InNNi3 in Pm-3m
functional: r2SCAN
unit-cell volume: 56.50 Å³
number of formula units Z: 1

AgAuTi4 in P4/mmm
functional: PET-OMat-S (machine-learned potential)
unit-cell volume: 103.6 Å³
number of atoms in the cell: 6

Ga5N6Sc in Cm
functional: TM
remark: doubtful: the cell isn't fully relaxed
unit-cell volume (24 atoms): 286.8 Å³

CrRuTaZr in P4mm
functional: MACE-MPA-0 (machine-learned potential)
unit-cell volume: 65.00 Å³
number of formula units Z: 1
volume per atom: 16.25 Å³